Simulation summary

AlCu2S3SeTl in #1 / PET-OMAD-S+D3(BJ) (machine-learned potential) / unit cell volume 159.6 Å³ / number of formula units Z 1 / volume per atom 19.95 Å³
rocksalt calcium sulfide in #225 / GGA-PBE / unit cell volume 186.2 Å³ / number of formula units Z 4
Ca2O6TiZr in #99 / SevenNet-0 (machine-learned potential) (remark: doubtful: it relaxed to a cell whose proportions differ from the given one's by over 8%) / unit cell volume 141.8 Å³ / number of atoms in the cell 10
NiPt2Sn3 in #194 / r²SCAN / unit cell volume (12 atoms) 230.0 Å³